Calculated properties

r2SCAN+U gives Na3FeB4O9 (P2_1/m, no. 11) a distance to the next valence band of its spin of 0.00 eV.